DFT results

Q: What does r2SCAN meta-GGA give for CrNi5Cu2 (I4/mmm)?
A: The net magnetic moment μ is 0.5 μB/atom.

Q: What does PET-OMat-S (machine-learned potential) give for Y2SrBaO5 (P-1) (ε_biax = -1.5% in the (001) plane)?
A: The energy relative to the unstrained structure is 3.496 meV per atom and the average in-plane stress (tensile positive) is -2.226 GPa.

Task: estimate the r2SCAN meta-GGA result for Mg2YSr (P4/mmm).
Answer: formation enthalpy 0.0 eV/atom

Task: estimate the r2SCAN+SOC result for AgCuI2 (Pmn21).
Answer: VB split-off energy 0.39 eV, valence-band spin splitting 0.00 meV, coefficient α of the SOC-induced valence-band spin splitting 0.09 eV Å and conduction-electron spin splitting 0.00 meV